r2SCAN meta-GGA run on WRhIr (P2₁/m, No. 11) finished: intraband plasma frequency = 4.42 eV, RMS Fermi velocity = 4.27 ×10⁵ m/s, resistivity–mean free path product (ρλ) = 11.7 ×10⁻¹⁶ Ω m², lowest plasma frequency ω_p = 3.33 eV, largest principal plasma frequency = 5.70 eV, ρλ product along the best axis = 7.43 ×10⁻¹⁶ Ω m²
r2SCAN meta-GGA run on Sc8PTe4S3 (R-3m) finished: intraband plasma frequency = 2.77 eV, RMS Fermi velocity = 4.15 ×10⁵ m/s, resistivity–mean free path product (ρλ) = 29.5 ×10⁻¹⁶ Ω m², lowest plasma frequency ω_p = 1.57 eV, largest principal plasma frequency = 3.20 eV, ρλ product along the best axis = 22.5 ×10⁻¹⁶ Ω m²
r2SCAN meta-GGA run on ScPdSi (Pnma, No. 62) finished: intraband plasma frequency = 3.15 eV, RMS Fermi velocity = 3.56 ×10⁵ m/s, resistivity–mean free path product (ρλ) = 18.5 ×10⁻¹⁶ Ω m², lowest plasma frequency ω_p = 2.35 eV, largest principal plasma frequency = 4.26 eV, ρλ product along the best axis = 9.87 ×10⁻¹⁶ Ω m²
r2SCAN meta-GGA run on Sc₃HfGeSi₇ (Pmm2, No. 25) finished: intraband plasma frequency = 4.49 eV, RMS Fermi velocity = 6.68 ×10⁵ m/s, resistivity–mean free path product (ρλ) = 17.4 ×10⁻¹⁶ Ω m², lowest plasma frequency ω_p = 2.48 eV, largest principal plasma frequency = 5.35 eV, ρλ product along the best axis = 12.4 ×10⁻¹⁶ Ω m²
r2SCAN meta-GGA run on perovskite RbYbF₃ finished: intraband plasma frequency = 1.47 eV, RMS Fermi velocity = 1.45 ×10⁵ m/s, resistivity–mean free path product (ρλ) = 83.9 ×10⁻¹⁶ Ω m², transport spin polarization = 13 %
r2SCAN meta-GGA run on Hf₃Pd (P4/mmm, No. 123) finished: intraband plasma frequency = 3.89 eV, RMS Fermi velocity = 3.69 ×10⁵ m/s, resistivity–mean free path product (ρλ) = 12.7 ×10⁻¹⁶ Ω m², lowest plasma frequency ω_p = 3.78 eV, largest principal plasma frequency = 3.95 eV, ρλ product along the best axis = 12.4 ×10⁻¹⁶ Ω m²
r2SCAN+U run on CuCr₂PuO₈ (Cmmm, No. 65) finished: intraband plasma frequency = 0.96 eV, RMS Fermi velocity = 1.03 ×10⁵ m/s, resistivity–mean free path product (ρλ) = 60.0 ×10⁻¹⁶ Ω m², lowest plasma frequency ω_p = 0.78 eV, largest principal plasma frequency = 1.20 eV, ρλ product along the best axis = 41.5 ×10⁻¹⁶ Ω m²
r2SCAN meta-GGA run on Ba₂Al₃Ge (Pmm2, No. 25) finished: intraband plasma frequency = 2.43 eV, RMS Fermi velocity = 3.69 ×10⁵ m/s, resistivity–mean free path product (ρλ) = 31.6 ×10⁻¹⁶ Ω m², lowest plasma frequency ω_p = 2.20 eV, largest principal plasma frequency = 2.54 eV, ρλ product along the best axis = 28.8 ×10⁻¹⁶ Ω m²